Computed values

compound  space group  system  method  remark  maximum zone-center phonon frequency (no LO-TO splitting) [cm^-1]
CaIn2O4  Fd-3m  -  DFT (PBEsol)  without LO-TO splitting  580
Mn4Fe5Si3  Imm2, orthorhombic  -  SevenNet-0 (machine-learned potential)  without LO-TO splitting  346
ZrScAg8  P4/m, tetragonal  -  DFT (r2SCAN)  without LO-TO splitting  213
beta-tellurium trioxide  -  -  DFT (PBEsol)  without LO-TO splitting  797
dititanium nitride (Ti2N)  P-3m1, trigonal  -  GFN1-xTB (tight binding)  without LO-TO splitting  365
MgZrRu4  F-43m  +2% biaxial strain in the (001) plane  hybrid DFT (HSE06)  without LO-TO splitting  302
CdHgZn2S4  P-42m  +3.6% shear strain between [110] and [001]  DFT (r2SCAN)  without LO-TO splitting  306
Pb2WTiO6  C2/m  -  hybrid DFT (HSE06)  without LO-TO splitting  732